Compound, Symmetry, Case, Method, Remark, Result
cubic PbTiO3(110)/orthorhombic Ag2GeO3(001) junction, -, -, r2SCAN+rVV10 with HSE06 band edges, -, hole barrier from PbTiO3 into Ag2GeO3 -0.229 eV; electron barrier from Ag2GeO3 into PbTiO3 1.24 eV
ScAg3As2O8, C2/m, -, r²SCAN, -, average volume per atom 13.3 A^3/atom
tetragonal MgF2(110)/cubic BaO(100) junction, -, -, r2SCAN+rVV10 with HSE06 band edges, -, hole barrier from MgF2 into BaO -5.62 eV; electron barrier from BaO into MgF2 0.787 eV
Sb2O5-doped SnO2 glass (2 mol% Sb2O5), -, -, r2SCAN+rVV10, a learned potential made the glass, harmonic cV at 500 K 0.443 J g⁻¹ K⁻¹; harmonic cV at 600 K 0.458 J g⁻¹ K⁻¹
chalcopyrite GaAlN2, -, V_Al, r2SCAN with HSE06 band edges, -, charge-state transition level (2-/3-) referenced to the VBM 3.22 eV; charge-state transition level (2-/3-) under the CBM 1.01 eV
MnSe, P63/mmc, -, r²SCAN, not the ground state; doubtful: it relaxed to a cell whose proportions differ from the given one's by over 8%, highest spin magnetic moment among all atomic sites 4.399 μ_B
Ca3Al2Si3O12 garnet, -, -, r²SCAN, without LO-TO splitting, highest-frequency Γ mode without LO–TO splitting 1008 cm^-1
lanthanum nickel platinum silicide (La4NiPt3Si4), C2, -, r²SCAN, -, density ρ 8.336 g/cm³; mean distance to the closest neighbouring atom 2.640 Å; lattice parameter a 6.015 Å; unit-cell edge length b 14.45 Å; unit-cell parameter c 6.016 Å; angle β between the conventional lattice vectors a and c 90.78 degrees